Calculated properties

HSEsol run on Se5S in C2 finished: volume of the conventional unit cell (12 atoms) = 316.9 Å³, volume per atom = 26.41 Å³
r²SCAN run on Y2TaNbO8 in C2, monoclinic finished: volume of the conventional unit cell = 294.7 Å³, number of formula units Z = 2
r²SCAN run on ErPt2B in P6_222, hexagonal finished: unit cell volume (12 atoms) = 191.8 Å³, volume per atom = 15.98 Å³
rev-vdW-DF2 run on orthorhombic SiS2 finished: unit cell volume = 291.5 Å³, number of atoms in the cell = 12, volume per atom = 24.29 Å³
r²SCAN run on CaGa2Bi2 in P63/mmc finished: unit cell volume = 300.3 Å³, number of formula units Z = 2, volume per atom = 30.03 Å³
GGA-PBEsol run on Ru5Cu2Al3 in P2/m, monoclinic finished: unit cell volume = 129.4 Å³, number of atoms in the cell = 10, volume per atom = 12.94 Å³
TPSS run on 3C-SiC in F-43m, cubic finished: cell volume V (Z = 4) = 83.14 Å³
HSE run on CoSn2 in Fm-3m finished: unit-cell volume = 226.5 Å³, number of atoms in the cell = 12
SevenNet-l3i5 (machine-learned potential) run on Au2AlBSe4 in I-4, tetragonal finished: conventional cell volume = 358.4 Å³, number of atoms in the cell = 16
HSE run on SrNiAuCd in R3m finished: cell volume V (hexagonal axes, Z = 3) = 285.5 Å³
r2SCAN+D3(BJ)-ATM run on ScLiO2 in P6_3/mmc, hexagonal finished: volume of the unit cell = 98.97 Å³, number of formula units Z = 2
r²SCAN run on Hf2NiGa3 in Cm, monoclinic finished: unit cell volume (12 atoms) = 193.1 Å³, volume per atom = 16.09 Å³